## NbBiSe in C2/m, No. 12
r2SCAN results
interband ε2 (0.5 eV): 13
interband ε2 (0.75 eV): 20
interband ε2 (1 eV): 21
interband ε2 (1.25 eV): 16
interband ε2 (1.5 eV): 17
interband ε2 (2 eV): 16

## MgTh in P4/nmm, No. 129
PBEsol results
volume: 27.2 Å³/atom

## GaSe2 in P1
r2SCAN and r2SCAN+rVV10 results
remark: signs depend on the cell's orientation
Pockels coefficient (r51): -1.62 pm/V
Pockels coefficient (r12): 1.51 pm/V
Pockels coefficient (r53): 1.09 pm/V
Pockels coefficient (r31): 0.48 pm/V
Pockels coefficient (r33): -0.19 pm/V
Pockels coefficient (r61): 0.02 pm/V

## MnCu2SbS4 in I-42m, No. 121
rMS-RPBEl results
density of states within about 0.4 eV of the Fermi level: 0.318 states/eV per atom
spin polarisation near the Fermi level: 35.22 %
largest spin moment on one atom: 4.168 μB

## Ir3Ba2O8 in C2/m, No. 12
r2SCAN results
electron mass (at 30° from c): 2.8 m_e
electron mass (at 30° from the normal to the bc plane): 7.5 m_e
electron mass (along b): 14 m_e

## K2AgAsBr6 in R-3
r2SCAN+rVV10 results
energy above hull: 15 meV/atom
cohesive energy: 2.76 eV/atom
density: 4.08 g/cm³

## Na2Zn(PO4)(OH) in P21/c
r2SCAN results
rms displacement at 298 K (H, a): 0.170 Å
rms displacement at 298 K (H, b): 0.140 Å
rms displacement at 298 K (H, c): 0.149 Å
rms displacement at 298 K (P, a): 0.088 Å
rms displacement at 298 K (P, b): 0.086 Å
rms displacement at 298 K (P, c): 0.092 Å

## HfBa6O8 in Fm-3m, No. 225
MACE-MPA-0 (machine-learned potential) results
energy of formation: -2.86 eV/atom

## InAl3Sb2P2 in P3m1
LDA results
remark: without LO-TO splitting
top optical phonon: 433 cm-1

## Cu2ZnSnO4 in P-1, P-1 order
HSE06 results
volume: 12.6 Å³/atom

## Ti2TaC2 in P6_3/mmc, No. 194
rSCAN results
density of states within about 0.2 eV of the Fermi level: 0.612 states/eV per atom

## UTlNaF6 in P-31c, No. 163
HSE06 results
sizes of the largest moments within atomic spheres (U): 1.66 μB